{"formula": "tetragonal CuFe2O4", "sg": "I41/amd", "xc": "HSE06 hybrid DFT", "magnetic moment [μB/formula unit]": 9.00}
{"formula": "triclinic (SCl2)(PSCl3)", "sg": "P1", "xc": "r2SCAN+D4", "total spin moment per formula unit [μB]": 0.00}
{"formula": "tetragonal CoInIrS4", "sg": "I-42d", "xc": "r2SCAN+rVV10", "remark": "the magnetic order is undecided", "M_tot per f.u. [μB]": 0.75}
{"formula": "hexagonal HfPdAs", "sg": "P-62m", "xc": "r2SCAN meta-GGA", "total spin moment [μB/formula unit]": 0.00}
{"formula": "alpha-SrSiO3", "sg": "C2/c", "xc": "HSEsol", "net moment per formula unit [μB]": 0.00}
{"formula": "Mg2MnSe3", "sg": "Imm2", "xc": "DFT-LDA", "remark": "not the ground state", "net magnetic moment [μB/formula unit]": 5.00}
{"formula": "Y6WO12", "sg": "R-3", "xc": "HSE06 hybrid DFT", "total magnetic moment [μB/formula unit]": 0.00}
{"formula": "hemimorphite (Zn4Si2O7(OH)2·H2O)", "xc": "r2SCAN+rVV10", "magnetic moment [μB/formula unit]": 0.00}
{"formula": "orthorhombic VO", "sg": "Cmcm", "xc": "r2SCAN meta-GGA", "total magnetic moment [μB/formula unit]": 0.00}
{"formula": "NbAl2Mn3", "sg": "P4/mmm", "xc": "DFT (PBEsol)", "remark": "another spin order may be lower", "magnetic moment per formula unit [μB]": 3.73}
{"formula": "monoclinic K2Ti5Te8", "sg": "P2/m", "xc": "r2SCAN meta-GGA", "remark": "the magnetic order is undecided", "M_tot per f.u. [μB]": 6.0}
{"formula": "Ti4Fe3Co", "sg": "Pmmm", "xc": "r2SCAN meta-GGA", "total spin moment per formula unit [μB]": 1.16}
{"formula": "TiNbSn", "sg": "I4/mmm", "xc": "r2SCAN meta-GGA", "magnetic moment [μB/formula unit]": 0.00}
{"formula": "BaSr2SnSe4", "sg": "P4/mmm", "xc": "r2SCAN meta-GGA", "net magnetisation [μB per formula unit]": 0.00}
{"formula": "orthorhombic CoC4N2H4I2", "sg": "Cmmm", "xc": "rev-vdW-DF2", "remark": "another spin order may be lower", "total spin moment [μB per formula unit]": 1.00}
{"formula": "trigonal Tl2CdO2", "sg": "P-3m1", "xc": "r2SCAN meta-GGA", "magnetic moment [μB per formula unit]": 0.00}